DFT results

compound & case & functional & remark & result \\
\hline
SiNO glass (atomic ratio Si:N:O = 40:40:20) & point defect Si_N, site-averaged & HSE & this method failed its lab check in oxides; a learned potential made the glass & effective U for charge state +1 1.72 eV; effective U for charge state 0 0.07 eV \\
amorphous HfAl2O5 & interstitial Cu, mean over sites & HSE & this method failed its lab check; a learned potential made the glass; only 2 of 6 sites gave a value & effective U for charge state +2 2.64 eV \\
Si3N4 glass & point defect Cl_N, site-averaged & HSE & this method failed its lab check in oxides; a learned potential made the glass & effective U for charge state +1 -1.26 eV \\